Calculated properties

Q: What does r2SCAN give for WMn2B2 [Pmc21, No. 26]?
A: The volume of the unit cell (Z = 2) is 98.70 Å³ and the volume per atom is 9.870 Å³.

Task: estimate the r2SCAN result for CsKS2 [P-62m, No. 189].
Answer: cell volume V 429.8 Å³ and number of atoms in the cell 12

Q: What does r2SCAN give for NaPuO4 [P21/c, No. 14]?
A: The unit cell volume is 173.5 Å³ and the number of formula units Z is 2.

Q: What does PBE give for Si5C3 [P-43m, No. 215]?
A: The volume of the unit cell (Z = 1) is 102.1 Å³ and the volume per atom is 12.76 Å³.

Task: estimate the r2SCAN result for Lu9ZnGa2 [Cmmm, No. 65].
Answer: volume of the conventional unit cell (24 atoms) 605.0 Å³

Q: What does PBEsol give for NbMoAs2S4 [P21/c]?
A: The cell volume (Z = 4) is 597.4 Å³.

Task: estimate the r2SCAN result for Cu2MoO3 [Pm, No. 6].
Answer: unit-cell volume 1026 Å³, number of atoms in the cell 78 and volume per atom 13.16 Å³

Task: estimate the r2SCAN result for Sr2NiAuAs2 [P-6m2, No. 187].
Answer: unit cell volume 140.3 Å³ and number of formula units Z 1

Q: What does r2SCAN give for Pd8CuSb2 [Immm]?
A: The unit cell volume is 354.2 Å³ and the number of atoms in the cell is 22.

Q: What does r2SCAN+rVV10 give for Cu2Zn3S4 [P21, No. 4]?
A: The unit cell volume (Z = 4) is 641.9 Å³.

Q: What does r2SCAN+rVV10 give for K3ScBr6 [R-3, No. 148]?
A: The cell volume V (hexagonal axes) is 1037 Å³ and the number of atoms in the cell is 30.

Task: estimate the PBEsol result for In4As3N [P-43m, No. 215].
Answer: cell volume V 195.9 Å³ and number of atoms in the cell 8

Task: estimate the r2SCAN result for ZrRhGa4 [Cmcm, No. 63].
Answer: conventional cell volume 399.4 Å³ and number of formula units Z 4

Q: What does LDA give for LaBiAl2O6 [R32, No. 155]?
A: The unit cell volume (hexagonal axes, Z = 3) is 315.4 Å³.

Q: What does PET-OMat-S+D3(BJ) (machine-learned potential) give for sphalerite ZnTe?
A: The conventional cell volume is 225.7 Å³ and the number of atoms in the cell is 8.

Task: estimate the r2SCAN result for Ga3PAsSb [C2221, No. 20].
Answer: volume of the conventional unit cell (24 atoms) 568.3 Å³